tetragonal Sc$_{2}$CuAg$_{3}$ (space group P4mm) | r2SCAN | plasma frequency: 4.14 eV | rms Fermi velocity: 5.70 ×10⁵ m/s | resistivity times mean free path: 17.1 ×10⁻¹⁶ Ω m² | lowest plasma frequency: 3.54 eV | highest plasma frequency: 4.41 eV | resistivity times mean free path along best axis: 15.3 ×10⁻¹⁶ Ω m²
LiCd2GaTe4 (space group I-42m), at 1.5 GPa | HSE06 | volume: 31.4 Å³/atom
trigonal Mg$_{6}$Ir$_{2}$Pt (space group P$\bar{3}$m1) | r2SCAN | permittivity at 633 nm (ε1): -6.1 | permittivity at 633 nm (ε2): 17
rhombohedral TiNbC (space group R3m) | SevenNet-l3i5 (machine-learned potential) | volume: 13.8 Å³/atom
monoclinic SrCa$_{3}$Sn$_{4}$O$_{12}$ (space group Pm) | r2SCAN | largest longitudinal e: 0.19 C/m² | largest longitudinal d: 1.0 pC/N | largest shear d: 2.2 pC/N | size of hydrostatic d: 0.2 pC/N | largest longitudinal g: 7.3 mV m/N | largest thickness coupling k2: 0.1 %
tetragonal YLuPAsO$_{8}$ (space group I$\bar{4}$m2), keeping the YLuVAsO$_{8}$ lattice | PBEsol (remark: without LO-TO splitting) | top optical phonon: 990 cm-1
trigonal YCrTaO$_{6}$ (space group P$\bar{3}$1c) | r2SCAN + spin-orbit coupling | spin magnetisation: 0.21 T
monoclinic Sn$_{3}$Bi$_{6}$Te$_{11}$Se (space group Cm) | PET-OMat-S (machine-learned potential) (remark: doubtful: it includes the strain energy of another functional's geometry) | energy of formation: -0.26 eV/atom
PbClBr (space group Pnma), (110) surface, 3.9 Å film | BLYP | surface electron affinity: 3.58 eV
monoclinic LuMo$_{2}$O$_{7}$F (space group P2/c) | r2SCAN | theoretical least direct gap: 3.48 eV
orthorhombic NbMnCo (space group Imma) | r2SCAN | density: 8.57 g/cm³ | energy above competing phases: 101 meV/atom | cohesive energy: 4.87 eV/atom | states at Fermi level: 0.99 per eV per atom
triclinic C$_{12}$H$_{24}$N$_{2}$O$_{6}$S$_{2}$V (space group P1) | r2SCAN+rVV10 | elastic constant (C24): -1.1 GPa | elastic constant (C25): 1.9 GPa | elastic constant (C26): 1.8 GPa | elastic constant (C34): 1.9 GPa | elastic constant (C35): 1.7 GPa | elastic constant (C36): -0.6 GPa